Calculated properties

crystal  symmetry  theory  result
AuTeBr  #14  r²SCAN+rVV10  E_hull 0.0 meV/atom; cohesive energy 2.84 eV per atom; ρ 7.76 g/cm3; SOC-corrected formation energy -0.234 eV per atom
KCrP2O5S2  #5  r²SCAN  E_hull 43 meV/atom; cohesive energy 4.78 eV per atom; ρ 2.41 g/cm3